{"compound": "Zr4ZnC2Bi", "space_group": "P-6m2", "method": "PBEsol", "unit cell volume [Å³]": 138.7, "number of formula units Z": 1, "volume per atom [Å³]": 17.34}
{"compound": "Cs3Sb2I9", "space_group": "P-3m1", "method": "PBE", "cell volume [Å³]": 691.6, "number of formula units Z": 1, "volume per atom [Å³]": 49.40}
{"compound": "LiSiB", "space_group": "P63mc", "method": "r2SCAN", "unit cell volume [Å³]": 62.04, "number of atoms in the cell": 6, "volume per atom [Å³]": 10.34}
{"compound": "MgSiN2", "space_group": "R3m", "method": "MACE-MPA-0 (machine-learned potential)", "unit cell volume (hexagonal axes) [Å³]": 133.0, "number of formula units Z": 3}
{"compound": "Y2HgO4", "space_group": "P-3m1", "method": "r2SCAN", "unit-cell volume (Z = 1) [Å³]": 111.0}
{"compound": "SrAl2Si2C4", "space_group": "P4/m", "method": "r2SCANh", "unit-cell volume (Z = 2) [Å³]": 215.6}
{"compound": "Pb2Ge3SeTe4", "space_group": "Imm2", "method": "HISS", "cell volume (20 atoms) [Å³]": 603.3, "volume per atom [Å³]": 30.16}
{"compound": "Au3InBi", "space_group": "P3m1", "method": "SevenNet-l3i5 (machine-learned potential)", "cell volume (Z = 1) [Å³]": 118.0}
{"compound": "NaLiRaSnSe4", "space_group": "I-4", "method": "r2SCAN", "unit cell volume (16 atoms) [Å³]": 471.5}
{"compound": "ScPdAg4", "space_group": "F-43m", "method": "MACE-MPA-0 (machine-learned potential)", "unit cell volume (24 atoms) [Å³]": 449.6}
{"compound": "L21 YCu2In", "method": "rMS-RPBEl", "volume of the conventional unit cell [Å³]": 289.6, "number of formula units Z": 4}
{"compound": "β-ThCl4", "method": "r2SCAN", "volume of the unit cell [Å³]": 554.4, "number of formula units Z": 4}
{"compound": "K2Sc2GeS5", "space_group": "R3m", "method": "r2SCAN+rVV10", "unit cell volume (hexagonal axes) [Å³]": 668.4, "number of atoms in the cell": 30, "volume per atom [Å³]": 22.28}
{"compound": "Cr6Cu2CN", "space_group": "Fm-3m", "method": "PBEsol", "cell volume (Z = 4) [Å³]": 424.6, "volume per atom [Å³]": 10.61}
{"compound": "Fe6CoRh5", "space_group": "Immm", "method": "r2SCAN", "volume of the conventional unit cell [Å³]": 314.4, "number of formula units Z": 2}
{"compound": "Ba2AuO2Cl", "space_group": "R-3m", "method": "LDA+U", "cell volume (hexagonal axes, 18 atoms) [Å³]": 433.8}
{"compound": "Ru3Mo4", "space_group": "I4/mmm", "method": "HSE06", "unit cell volume [Å³]": 207.4, "number of atoms in the cell": 14}
{"compound": "Rb2LiHoF6", "space_group": "Fm-3m", "method": "SevenNet-l3i5 (machine-learned potential)", "unit cell volume (40 atoms) [Å³]": 654.3, "volume per atom [Å³]": 16.36}
{"compound": "Li2MnBr2Cl2", "space_group": "Pmm2", "method": "r2SCAN", "unit cell volume (Z = 2) [Å³]": 305.5, "volume per atom [Å³]": 21.82}
{"compound": "Pd4AgGaP", "space_group": "P4/mmm", "method": "r2SCAN-L", "unit-cell volume [Å³]": 108.5, "number of atoms in the cell": 7, "volume per atom [Å³]": 15.50}
{"compound": "Ca4SrTe5", "space_group": "R-3m", "method": "r2SCAN", "volume of the unit cell (hexagonal axes) [Å³]": 1008, "number of atoms in the cell": 30}
{"compound": "AgAlTe2", "space_group": "I-42d", "method": "PBEsol", "cell volume [Å³]": 478.6, "number of atoms in the cell": 16}
{"compound": "quaternary Heusler MnCoNiGa", "method": "r2SCAN", "cell volume V [Å³]": 189.0, "number of formula units Z": 4}
{"compound": "Ti2Co", "space_group": "I4/mcm", "method": "vdW-DF3-opt2", "unit cell volume (Z = 4) [Å³]": 173.8}